DFT results

Compound & Symmetry & Theory & Remark & Result \\
\hline
SrMg5Te6 & C2/m & r²SCAN & - & cell volume V 676.5 Å³; number of atoms in the cell 24; volume per atom 28.19 Å³ \\
In2GaAs2Sb & P-3m1 & r²SCAN & - & conventional cell volume 139.9 Å³; number of atoms in the cell 6; volume per atom 23.31 Å³ \\
NaAs & P4/mmm & PET-MAD-S 1.6 (machine-learned potential) & - & unit cell volume 40.02 Å³; number of formula units Z 1; volume per atom 20.01 Å³ \\
Lu5As3P & P4/nmm & r²SCAN & - & unit cell volume 403.9 Å³; number of atoms in the cell 18 \\
La3AuZn & Cmcm & r²SCAN & - & unit cell volume (Z = 4) 583.6 Å³; volume per atom 29.18 Å³ \\
Hf3GeO8 & I-42m & r²SCAN & - & cell volume (Z = 2) 259.4 Å³; volume per atom 10.81 Å³ \\
ordered Ge0.25Si0.75 & R3m & GFN1-xTB (tight binding) & - & unit cell volume (hexagonal axes, 12 atoms) 270.4 Å³; volume per atom 22.53 Å³ \\
anatase-type zirconium(IV) oxide & - & SevenNet-0 (machine-learned potential) & - & unit cell volume (Z = 4) 179.1 Å³; volume per atom 14.92 Å³ \\
RaAlInTe4 & I222 & PBEsol & - & unit-cell volume (14 atoms) 511.5 Å³ \\
AuSbAsI & R3m & PBEsol & - & cell volume V (hexagonal axes, Z = 3) 314.6 Å³; volume per atom 26.21 Å³ \\
FeCoNi3 & R3m & PET-OMat-S (machine-learned potential) & - & unit cell volume (hexagonal axes, 15 atoms) 164.2 Å³; volume per atom 10.95 Å³ \\
NaLiS2 & P63/mmc & r²SCAN & - & unit-cell volume 154.8 Å³; number of formula units Z 2 \\
CsBaTeF & P4/nmm & LDA & - & unit cell volume (8 atoms) 249.9 Å³ \\
CuPtSn8 & C222 & SevenNet-l3i5 (machine-learned potential) & - & volume of the unit cell 494.7 Å³; number of formula units Z 2; volume per atom 24.74 Å³ \\
SrRhO6Cl & P312 & r²SCAN & doubtful: two programs disagree under PBEsol & unit cell volume 113.9 Å³; number of atoms in the cell 9; volume per atom 12.65 Å³ \\
NbCu7 & Fm-3m & PBEsol & - & unit cell volume (32 atoms) 397.5 Å³ \\
ordered GeS0.5Se0.5 & P21/c & optB88-vdW & - & volume of the conventional unit cell 386.3 Å³; number of atoms in the cell 16 \\
SbB3N4 & P-6m2 & rev-vdW-DF2 & - & conventional cell volume (8 atoms) 90.56 Å³ \\
CdI2-type stannic selenide & - & LDA & - & cell volume V 73.98 Å³; number of formula units Z 1; volume per atom 24.66 Å³ \\
K3Cu8Te10 & Immm & r²SCAN & - & unit cell volume (42 atoms) 1120 Å³ \\
sulvanite-type copper vanadium telluride & P-43m & r²SCAN & - & unit cell volume 205.9 Å³; number of atoms in the cell 8; volume per atom 25.74 Å³ \\
zincblende tin monocarbide & - & AM05 & - & unit cell volume 127.4 Å³; number of atoms in the cell 8; volume per atom 15.92 Å³ \\
L10 NiZn & P4/mmm & PBE & - & unit cell volume (2 atoms) 24.14 Å³ \\
GaInN2 & P3m1 & PBEsol & - & unit-cell volume 107.2 Å³; number of formula units Z 2 \\
LaSe2S & Cmcm & r2SCAN+D4 & - & conventional cell volume (16 atoms) 388.8 Å³ \\
CdAgCu & Imma & PBEsol & - & unit cell volume (12 atoms) 196.6 Å³ \\
zinc metagermanate & Pmma & r2SCAN+rVV10 & - & unit cell volume 114.8 Å³; number of atoms in the cell 10 \\
Sr3NiO3(O2) & Pmm2 & r2SCAN+U & - & volume of the conventional unit cell 130.3 Å³; number of formula units Z 1 \\
TiNb4WSn2 & P-4m2 & r²SCAN & - & unit cell volume 144.7 Å³; number of atoms in the cell 8; volume per atom 18.09 Å³ \\
CaPbBr4 & C2/m & r2SCAN+rVV10 & - & unit cell volume 404.5 Å³; number of formula units Z 2 \\
K3CePu2O9 & Cm & r²SCAN & - & cell volume 479.4 Å³; number of atoms in the cell 30; volume per atom 15.98 Å³ \\
PuZrH4 & P4/mmm & r²SCAN & - & unit cell volume 64.26 Å³; number of formula units Z 1 \\